Computed values

Ca2HfO4 in Pbam by Boltzmann equation in the hybrid HSE06 -> κC/(κP + κC) at room temperature (phonon BTE, HSE06) 4.60 %, anisotropy factor κ_lat(max)/κ_lat(min) at room temperature from the BTE with the HSE06 hybrid functional 2.40, HSE06 Boltzmann-transport lattice thermal conductivity κl along the poorest-conducting direction at room temperature 5.82 W m-1 K-1, mean relative phonon linewidth at room temperature (HSE06) 2.0 %, κl,avg (HSE06, T = 300 K) 8.67 W m-1 K-1
Ba2Cu7(AsO4)6 in P-1 by Boltzmann equation in the hybrid HSE06 -> κC/(κP + κC) at room temperature (phonon BTE, HSE06) 26.39 %, HSE06-BTE average phonon linewidth normalized by frequency at room temperature 2.90 %
zinc-blende GeSi in F-43m by Boltzmann equation in the hybrid HSE06 -> κC/(κP + κC) at room temperature (phonon BTE, HSE06) 0.23 %, anisotropy factor κ_lat(max)/κ_lat(min) at room temperature from the BTE with the HSE06 hybrid functional 1.00, HSE06 Boltzmann-transport lattice thermal conductivity κl along the poorest-conducting direction at room temperature 136.17 W m-1 K-1, HSE06-BTE average phonon linewidth normalized by frequency at room temperature 0.15 %, κl,avg (HSE06, T = 300 K) 136.17 W m-1 K-1
K4BeP2 in R-3m by Boltzmann equation in the hybrid HSE06 -> κC/(κP + κC) at room temperature (phonon BTE, HSE06) 13.13 %, anisotropy factor κ_lat(max)/κ_lat(min) at room temperature from the BTE with the HSE06 hybrid functional 1.17, HSE06 Boltzmann-transport lattice thermal conductivity κl along the poorest-conducting direction at room temperature 1.13 W m-1 K-1, HSE06-BTE average phonon linewidth normalized by frequency at room temperature 4.74 %, κl,avg (HSE06, T = 300 K) 1.26 W m-1 K-1